Simulation summary

Task: estimate the r2SCAN+rVV10 result for CrHf3S8 [R-3m] (remark: metallic, and in good metals electrons carry most of the heat).
Answer: bulk-to-shear modulus ratio 2.57, v_l 3.34 km s⁻¹, speed of sound (transverse waves) 1.69 km s⁻¹, mean sound velocity v_m 1.90 km s⁻¹, characteristic Debye temperature Θ 203 K and minimal lattice thermal conductivity (k_min) 0.48 W/m·K

Q: What does r2SCAN+U shifted to the HSE06 gap give for LaCr(AsO4)2 [P-3m1]?
A: The refractive index at 589 nm (E ⊥ c) is 1.84 and the refractive index along the c axis at 589 nm is 1.87.

Task: estimate the r2SCAN+rVV10 result for amorphous N38H30B17Si15 at 1.950 g/cm³ (remark: a learned potential made the glass).
Answer: ⟨Z*⟩ of B 1.87 e, ⟨Z*⟩ of H 0.03 e, ⟨Z*⟩ of N -1.97 e and ⟨Z*⟩ of Si 2.81 e

Task: estimate the r2SCAN+rVV10 shifted to the HSE06 gap result for KCeGaS4 [P21/m].
Answer: calculated optical absorption onset relative to E_g 0.01 eV, optical absorption edge at 10 μm⁻¹ (direct transitions only) 1.82 eV, coefficient of direct absorption for 589 nm light 17 per μm and η_max of an ideal 0.5 μm thick solar cell (direct transitions only) 32.6 %

Q: What does r2SCAN shifted to the HSE06 gap give for Cs2BO3 [P63/mmc]?
A: The calculated optical absorption onset relative to E_g is 0.09 eV, the optical absorption edge at 10 μm⁻¹ (direct transitions only) is 2.09 eV and the η_max of an ideal 0.5 μm thick solar cell (direct transitions only) is 14.1 %.

Task: estimate the r2SCAN result for SrAgZn [C2/m].
Answer: ε_1 at 633 nm -8.9 and ε_2 at 633 nm 16

Q: What does r2SCAN+U give for NaFeGe2O6 [C2/c]?
A: The ⟨q_Bader⟩(Na) is 0.89 e, the ⟨q_Bader⟩(Fe) is 1.99 e, the ⟨q_Bader⟩(Ge) is 2.50 e and the ⟨q_Bader⟩(O) is -1.31 e.

Task: estimate the r2SCAN+rVV10 result for Ag(100) deposited on KF(100) (remark: this method failed a lab check: work of separation).
Answer: interface separation energy 0.318 J/m²

Q: What does r2SCAN give for Ba3Mg2In [Cmmm] (remark: metallic, and in good metals electrons carry most of the heat)?
A: The bulk-to-shear modulus ratio is 1.72, the v_l is 2.92 km s⁻¹, the speed of sound (transverse waves) is 1.67 km s⁻¹, the mean sound velocity v_m is 1.86 km s⁻¹, the characteristic Debye temperature Θ is 161 K and the minimal lattice thermal conductivity (k_min) is 0.30 W/m·K.

Task: estimate the HSE06 result for ordered Mg0.25Cd0.5Hg0.25S [I-42m] (+0.5% (001) biaxial strain).
Answer: calculated VBM–CBM gap 2.15 eV

Task: estimate the r2SCAN result for SrAu4Zn2 [I4/mmm].
Answer: reflectance at a wavelength of 450 nm 68 %, reflectance at a wavelength of 550 nm 69 %, reflectance at a wavelength of 633 nm 69 % and reflectance at a wavelength of 650 nm 67 %

Task: estimate the r2SCAN result for amorphous Al51Ti49 oxide (remark: a learned potential made the glass).
Answer: static dielectric constant 16.867

Task: estimate the rVV10 result for a Pb(Si) center in orthorhombic SiS2 (6.25% Pb doping) (remark: doubtful: it relaxed to a cell whose proportions differ from the given one's by over 8%).
Answer: calculated largest gap near E_F 1.359 eV and calculated HOMO-LUMO gap 1.140 eV

Task: estimate the HSE06 result for Pd10CdIn [C2/m].
Answer: atomic volume 15.6 Å³/atom

Task: estimate the r2SCAN+rVV10 result for Pb3CdSe4 [R-3m].
Answer: V_zz(Cd) 2.05 ×10²¹ V/m² and asymmetry parameter of the electric field gradient at Cd 0.00

Q: What does PBEsol give for In4Bi3SbS8 [R-3m]?
A: The E_f is -0.42 eV atom⁻¹.